| compound | space group | method | remark | formation energy from the elements [eV/atom] |
|---|---|---|---|---|
| LaLu3O6 | Pmn21 | MACE-MPA-0+D3(BJ) (machine-learned potential) | - | -3.77 |
| Pb₄Ga₄GeS₁₂ | #114 | rev-vdW-DF2 | - | -0.64 |
| NbSb2 | I4/mcm | DFT-r2SCAN | - | -0.22 |
| SrRh₂Sn₄ | #62 | DFT-r2SCAN | - | -0.57 |
| MgLi₂SiTe₄ | #121 | PET-OMat-S (machine-learned potential) | - | -0.63 |
| Hf₁₀Ga₆N | #162 | MS-B86bl | doubtful: it includes the strain energy of another functional's geometry | -0.68 |
| CaLaO₂ | #166 | DFT-r2SCAN | - | -3.06 |
| C₁₉H₁₂ClN₅O₂S | #2 | r2SCAN+rVV10 | - | -0.01 |
| (O2)NbF6 | Immm | r2SCAN+rVV10 | - | -2.22 |
| CoAl₂Si₂ | #12 | DFT-r2SCAN | - | -0.22 |
| Ti₂Fe₃Al | #63 | DFT-r2SCAN | - | -0.28 |
| ordered Zr₀.₇₅Hf₀.₂₅Se₀.₅Te₁.₅ | #10 | DFT-HSE06 | doubtful: it includes the strain energy of another functional's geometry | -1.17 |